With r²SCAN, we obtain for the trigonal Mo2ScTlO8(10-10) surface (P-3m1) (top layer O (out of MoO2), then MoO (out of MoO2) and 2 O, from the bulk band edges) a surface electron affinity of 5.34 eV.

Calculations on the orthorhombic CdSO4(010) surface (Cmcm) (top layer 2 O, then S, from the bulk band edges) with r²SCAN yield a surface electron affinity of 4.82 eV.

With r²SCAN, we obtain for the (111) surface of Ti6Ga2O (Fm-3m) (ending in half a plane of O over Ti3Ga, from the bulk band edges) a surface electron affinity of 4.37 eV.

Calculations on the tetragonal TiMgN2(101) surface (I4_1/amd) (top layer MgN, then TiN, from the bulk band edges) with HSE yield a surface electron affinity of 3.25 eV.

With HSE, we obtain for the (112) surface of AgCuHgSiS4 (I-4) (ending in half a plane of S over 2 S, from the bulk band edges) a surface electron affinity of 4.72 eV.

With HSE, we obtain for the trigonal HgSnS2(11-20) surface (P-3m1) (d_slab = 3.6 Å) a surface electron affinity of 3.26 eV.

With HSE, we obtain for the triclinic C24H26Cd2N4O10(-111) surface (P-1) (top layer H, then 2 H, from the bulk band edges) a surface electron affinity of 2.20 eV.

With HSE, we obtain for the NbS3-I(10-2) surface (P-1) (top layer S, then half a plane of S, S, S, half a plane of Nb, S, S, S, half a plane of S and S, from the bulk band edges) a surface electron affinity of 4.06 eV.

With r²SCAN, we obtain for the hexagonal BeLiSb(11-20) surface (P6_3mc) (top layer BeLiSb, then BeLiSb, from the bulk band edges) a surface electron affinity of 2.72 eV.

Calculations on the tetragonal CdPb4S5(110) surface (I4) (d_slab = 19.4 Å) with GGA-PBEsol yield a surface electron affinity of 3.36 eV.

With r²SCAN+rVV10, we obtain for the (20-1) surface of Y2BiGaS6 (P21/m) (ending in S over Bi, from the bulk band edges) a surface electron affinity of 4.33 eV.

Calculations on the monoclinic ScNiLa2O6(010) surface (P2_1/c) (top layer O, then O and La2NiScO2, from the bulk band edges) with HSE yield a surface electron affinity of 4.20 eV.

Calculations on the orthorhombic Sr3SbP(001) surface (Pnma) (top layer 2 Sr, then Sr, from the bulk band edges) with r²SCAN+rVV10 yield a surface electron affinity of 1.70 eV.

Calculations on the orthorhombic LaSeCl(100) surface (Pnma) (d_slab = 11.3 Å) with TASK yield a surface electron affinity of 3.65 eV.

Calculations on the monoclinic Ag2TeSeS2(010) surface (Cc) (top layer S, then Ag, from the bulk band edges) with r²SCAN+rVV10 yield a surface electron affinity of 4.61 eV.

With r²SCAN, we obtain for the monoclinic Y4LaAs5(100) surface (C2/m) (d_slab = 11.9 Å) a surface electron affinity of 3.87 eV.

With r²SCAN, we obtain for the rhombohedral BiYO3(0001) surface (R-3) (d_slab = 14.8 Å) a surface electron affinity of 3.53 eV.

With HSE, we obtain for the cubic Cr4CoZnO8(100) surface (F-43m) (top layer half a plane of Co, then Cr2O2, from the bulk band edges) a surface electron affinity of 1.62 eV.

Calculations on an atomically thin sheet of orthorhombic SnTeS4 (Pmn2_1) (1 layer thick) with TASK yield a surface electron affinity of 4.77 eV.

Calculations on the monoclinic MnSeO3(010) surface (P2_1/c) (top layer Se (out of SeO), then half a plane of Mn2O4, O (out of SeO), O, Mn, O, SeO, SeO, O, Mn, O and SeO, from the bulk band edges) with HSE yield a surface electron affinity of 1.91 eV.

With HSE, we obtain for the monoclinic ZnMg3O4(11-1) surface (Cm) (top layer Mg2O2, then MgZnO2, from the bulk band edges) a surface electron affinity of 1.98 eV.

Calculations on the wolframite-type MoFeO4(001) surface (P2/c) (d_slab = 4.9 Å) with r²SCAN yield a surface electron affinity of 4.90 eV.

With r²SCAN, we obtain for the orthorhombic AlLaO3(001) surface (Imma) (top layer half a plane of O, then O, from the bulk band edges) a surface electron affinity of 2.57 eV.

Calculations on the brannerite-type V2CoO6(001) surface (top layer O, then V, from the bulk band edges) with r²SCAN+U yield a surface electron affinity of 4.35 eV.